Calculations on AgAuK<sub>2</sub>Te<sub>2</sub> [P-6m2, No. 187] (at T = 300 K) with r2SCAN+rVV10 yield a lattice contribution to the thermal conductivity along a within one grain of size 100 nm of 1.0 W/mK, an intragranular κ<sub>lat</sub> along the b axis (grain size 100 nm) of 1.0 W/mK and a c-axis κ<sub>ph</sub> within one 100 nm crystallite of 0.34 W/mK.
With HSE06 on a learned potential's paths, we obtain for fluorine vacancy migration in Ba<sub>5</sub>FSb<sub>3</sub> [I4/mcm, No. 140] (ion charge: -1, path: the easiest) a migration barrier of 2.06 eV.
Calculations on Be<sub>2</sub>GeLa<sub>2</sub>O<sub>7</sub> [P-42<sub>1</sub>m, No. 113] with r2SCAN shifted to the HSE06 gap yield a refractive index n (λ → ∞) of 1.86, a high-frequency relative permittivity of 3.46, a refractive index n (λ = 589 nm) of 1.89, a static electronic birefringence of 0.035, a 589 nm birefringence of 0.037 and a reciprocal dispersive power of 52.
With r2SCAN+rVV10, we obtain for La<sub>3</sub>S<sub>6</sub>Tl [Cmc2<sub>1</sub>, No. 36] an average Bader volume per Tl atom of 24.4 Å^3, an average Bader volume per La atom of 21.2 Å^3 and an average Bader volume per S atom of 30.2 Å^3.
Calculations on ScMg2Au2Zn2 [R-3m] with r2SCAN yield an EFG V<sub>zz</sub> (Sc) of 0.84 ×10²¹ V/m², a Sc quadrupolar asymmetry parameter η<sub>Q</sub> of 0.00, a Sc quadrupolar coupling constant C<sub>Q</sub> (absolute value) of 4.49 MHz, a highest zero-field quadrupole resonance frequency of the Sc nuclei of 0.961 MHz, an EFG V<sub>zz</sub> (Mg) of -0.46 ×10²¹ V/m² and a Mg quadrupolar asymmetry parameter η<sub>Q</sub> of 0.00.
With r2SCAN+DMFT at 600 K with a fixed double counting, paramagnetic, with an assumed rate for phonons, we obtain for Ir<sub>2</sub>KO<sub>4</sub> [P2<sub>1</sub>/m, No. 11] (double counting: fixed, bands: r2scan, kelvin: 600) (remark: with mostly assumed scattering) a DMFT resistivity in the paramagnetic state at 600 K of 250 uOhm cm and a thermopower S (DMFT, PM phase, 600 K) of 24 μV K⁻¹.
With r2SCAN, we obtain for HfW [Pm-3m, No. 221] a transport spin polarization (negative if minority spins dominate) of 0.00 %, a ħω_p (minimum over directions) of 8.62 eV, a highest Drude plasma frequency along any direction of 8.62 eV, a resistivity–mean free path product of 4.2 10⁻¹⁶ Ω m², a (ρλ)_min (best transport axis) of 4.2 10⁻¹⁶ Ω m² and a resistivity scaling figure of merit ρ<sub>0</sub> × λ (worst axis) of 4.2 10⁻¹⁶ Ω m².
With r2SCAN+U, we obtain for BiCoMg<sub>30</sub>O<sub>32</sub> [P4/mmm, No. 123] a nearest-neighbour bond length d(Mg–O) of 1.98 Å, a nearest-neighbour bond length d(Co–O) of 2.22 Å and a nearest-neighbour bond length d(Bi–O) of 2.26 Å.